Q: What does r²SCAN+D3(BJ) give for Ga4Se3S (Cm)?
A: The mean distance between the gallium site and the 4 closest atoms is 2.426 angstrom.